{"compound": "NaSr₅Ca₂MnMo₇O₃₂", "space_group": "P2, no. 3", "system": "(0 1 0) surface plane", "method": "r2SCAN+rVV10", "surface semilocal EA [eV]": 6.05, "surface semilocal ionization energy [eV]": 7.36}
{"compound": "CaY₂Bi₂", "space_group": "P4/mbm, no. 127", "method": "r2SCAN+rVV10", "E_form [eV per atom]": -0.9}
{"compound": "BaPd₃Zn₂", "space_group": "P6/mmm, no. 191", "method": "r²SCAN", "electrical resistivity along the a axis at 300 K [μΩ·cm]": 19, "c-axis resistivity at 300 K [μΩ·cm]": 5.0}
{"compound": "LaYO2", "space_group": "R-3m", "system": "at 3 GPa", "method": "r²SCAN", "lowest zone-centre optic mode frequency (negative when imaginary) [cm^-1]": 96.01}
{"compound": "Mg2Zn3SeS4", "space_group": "I-4m2", "system": "(1110) surface, ending in Mg2Zn3SeS4 over Mg2Zn3SeS4", "method": "r²SCAN", "mean in-plane tensile surface stress [N/m]": 0.2}
{"compound": "CsV₄Se₈O₂₄Cl", "space_group": "I4, no. 79", "method": "r2SCAN+U", "electron band mass [mₑ]": 4.90}
{"compound": "InGa₃O₆", "space_group": "Cm, no. 8", "method": "r2SCAN shifted to the HSE06 gap", "n(0)": 1.89, "high-frequency dielectric constant": 3.56, "refractive index at a wavelength of 589 nm": 1.92, "Δn (long-wavelength limit)": 0.053, "birefringence at a wavelength of 589 nm": 0.049, "Abbe no.": 32}
{"compound": "Ag₂HPO₄", "space_group": "P3₁12, no. 151", "system": "point defect Pb_Ag (5-fold site), site fraction 1/6", "method": "MACE-MPA-0 (machine-learned potential)", "substitution energy E_sub [eV]": -1.2}
{"compound": "InGaS₂", "space_group": "P2₁/m, no. 11", "method": "GW (G0W0 from PBEsol)", "theoretical lowest direct band-gap energy E_dir [eV]": 2.231}
{"compound": "Y₂InP", "space_group": "R3̄m, no. 166", "method": "r2SCAN+rVV10", "colour parameter L*": 71, "a*": -1, "color parameter b*": 3, "CIE 1976 a,b chroma": 3}
{"compound": "Pd₆S", "space_group": "P3̄1c, no. 163", "system": "(101̄1) surface plane", "method": "r²SCAN", "workfunction [eV]": 4.7}
{"compound": "LaRu₄B₄", "space_group": "P4₂/n, no. 86", "method": "r²SCAN", "unscreened Drude ħω_p [eV]": 2.26, "smallest principal Drude plasma energy ħω_p [eV]": 2.11, "energy of the lowest plasmon mode [eV]": 17.17, "absorptance averaged over the solar spectrum in the opaque limit [%]": 48, "luminous transmittance T_lum for a 10 nm thin film [%]": 19, "hyperbolic bandwidth [eV]": 0.00}
{"compound": "CsAuCd₂", "space_group": "R3m, no. 160", "method": "the Boltzmann equation for a metal (r2SCAN, scaled by Ziman's formula, with PBEsol's spin-orbit correction)", "phonon-limited resistivity at 77 K from the Ziman formula (r2SCAN, including any spin-orbit correction) [μΩ·cm]": 6.60}
{"compound": "LaBN", "space_group": "Cmcm", "method": "r²SCAN", "nearest-neighbour bond length d(B–N) [Å]": 1.46, "nearest-neighbour bond length d(La–N) [Å]": 2.56}
{"compound": "CsK(SH)₂", "space_group": "Pm, no. 6", "method": "r2SCAN+rVV10", "Cs 5p orbital occupancy per atom": 6.0, "centroid of the occupied Cs 5p PDOS (E_VBM = 0) [eV]": -7.21, "K 3p orbital occupancy per atom": 6.0, "centroid of the occupied K 3p PDOS (E_VBM = 0) [eV]": -13.02, "H 1s orbital occupancy per atom": 0.7, "centroid of the occupied H 1s PDOS (E_VBM = 0) [eV]": -6.30}
{"compound": "Cr4Al2SiC", "space_group": "P-6m2", "system": "at 6 GPa", "method": "r²SCAN", "N(E) within ~0.4 eV of E_F [states/eV per atom]": 0.618, "spin polarisation of the electronic states near the Fermi level [%]": -8.75, "maximum local spin moment [μ_B]": 2.293}